First-principles data

LDA run on ScTaO4 [I-4m2] finished: static relative permittivity = 26.2
r²SCAN run on intermetallic PaNi2Al3 [P6/mmm, #191] finished: ρ = 7.67 g/cm^3, formation energy with respect to competing phases = -43 meV per atom, cohesive energy of the solid = 5.01 eV per atom, DOS(EF) = 0.48 per eV per atom